Ni5Al in P4/mmm, tetragonal by PBEsol+DMFT -> γ 50.736 mJ/(mol K²)
VWCoIr in Pmmm, orthorhombic by DFT (r2SCAN) -> E_hull 117 meV atom⁻¹, crystal binding energy relative to isolated atoms 6.31 eV atom⁻¹, N(E_F) 0.75 per eV per atom, γ_band 7.12 mJ/(mol K²), ρ_calc 15.11 g/cc, heat of formation with spin-orbit effects included -0.187 eV atom⁻¹
Sr2ZnCoO4 in P3121, trigonal by PET-OMat, harmonic, on a structure that the potential relaxed and DFT didn't -> MLIP ratio of the top to the bottom of the first phonon gap (1 if gapless) 1.24, E_ZP (ML potential) 46.3 meV atom⁻¹, vibrational contribution to the entropy at T = 298 K (ML potential) 225.6 J/(mol K)
VS in I41md by PBEsol+DMFT -> γ 5.950 mJ/(mol K²)